r²SCAN run on Na2Sn(C2O4)2 (space group C2/c) finished: wavenumber of the most intense infrared band = 1677 cm-1, band strength A of the most intense IR absorption = 1935 km/mol, infrared intensity sum = 7624 km/mol, maximum polar-mode LO frequency ω_LO = 1737 cm-1
HSE06 run on BaCu2S2 (space group I41/amd) finished: theoretical electronic band gap = 2.7 eV; vs measured: BaCu2S2 (phase not stated): band gap 2.3 eV
r²SCAN run on Y4PdAg (space group F-43m) finished: imaginary dielectric function ε_2 (interband only) at 3 eV = 7.4, imaginary dielectric function ε_2 (interband only) at 5 eV = 6.1
r²SCAN run on CaPd6Sn6 (space group Immm) finished: imaginary dielectric function ε_2 (interband only) at 0.5 eV = 79, imaginary dielectric function ε_2 (interband only) at 0.75 eV = 46, imaginary dielectric function ε_2 (interband only) at 1 eV = 33, imaginary dielectric function ε_2 (interband only) at 1.25 eV = 30, imaginary dielectric function ε_2 (interband only) at 1.5 eV = 28, imaginary dielectric function ε_2 (interband only) at 2 eV = 21
r²SCAN run on KRb3I4 (space group Cmmm) finished: isotropic aggregate V_S = 1.303 km/s, Debye characteristic temperature from elastic data = 118.0 K
r²SCAN run on Ca3O2 (space group Cmcm) finished: magnetic moment = 0.0 μB per atom
r2SCAN with hybrid band edges run on Ga0.7Si0.3O1.65/4H-SiC interface (remark: a learned potential made the glass; this method failed a lab check: barrier for electrons) finished: conduction band offset (CBO, the insulator relative to the semiconductor) = -0.042 eV
PBEsol+DMFT run on MgMn2O3 (space group C2/m) finished: maximum PM-phase persistent d-shell moment = 4.832 μB, max. d-shell μ_inst = 4.848 μB